Computed values

r2SCAN+rVV10 run on Fm-3m MgSe(100) on Fm-3m SnTe(100) finished: work of separation per unit area = 0.38 J m⁻², d_min (film–substrate) = 3.13 angstrom, interface dipole potential step ΔV = -0.27 eV
r2SCAN+rVV10 run on non-crystalline SiO2-Al2O3-ZrO2 (19 mol% Al2O3 and 14.3 mol% ZrO2, balance SiO2) (remark: a learned potential made the glass) finished: harmonic specific heat at 500 K = 0.885 J/(g K), harmonic specific heat at 600 K = 0.938 J/(g K)
DFT-HSE06 run on Cs2SI4Br2 (I4/mmm) finished: calculated band gap E_g = 1.28 eV
r2SCAN+rVV10 run on LiAuS (Fddd), (101) surface finished: surface formation energy = 0.69 J m⁻²
DFT (LDA) run on ZnGeO3 (C2/m) finished: calculated band gap E_g = 1.56 eV
DFT-r2SCAN run on Ta3LiO8(110) surface (C2/c), O termination above O, from the bulk band edges finished: surface electron affinity χ = 5.40 eV
r2SCAN with HSE06 band edges run on beta-Mo2HfO8, Hf self-interstitial (Hf_i) finished: unpaired-spin count for q = +4 = 0.00, unpaired-spin count for q = +3 = 1, unpaired-spin count for q = +2 = 2, unpaired-spin count for q = +1 = 3, unpaired-spin count for q = 0 = 2, unpaired-spin count for q = -1 = 5
DFT-r2SCAN run on Ni3Ru on amorphous HfSiO4 (remark: a learned potential made the glass; this method failed a lab check: effective work function on HfO₂) finished: effective work function = 4.673 eV